Compound	Space group	Case	Functional	Remark	Result
ZnGaAlTeSe3	P1	-	HSE06 hybrid DFT	-	electronic permittivity 6.49; refractive index 2.55; birefringence 0.045; reflectance below the gap 0.190; electronic polarisability 27.5 Å³ per formula unit
rhombohedral graphite (C)	R-3m	at 3 GPa	r2SCAN+rVV10	-	lowest optical phonon at the zone centre (negative if imaginary) 873.0 cm⁻¹
La2RhNi3Si4	P-4m2	La_i^0 defect, 30-atom cell	r2SCAN meta-GGA	doubtful: the result may have an error that comes from the set-up or the analysis	largest shift of a host atom 2.178 Å
GdTaSi	P4/nmm	-	r2SCAN meta-GGA	-	sizes of spin moments (with spin-orbit coupling, Gd) 7.25 μB; net spin moment (with spin-orbit coupling) 7.64 μB per formula unit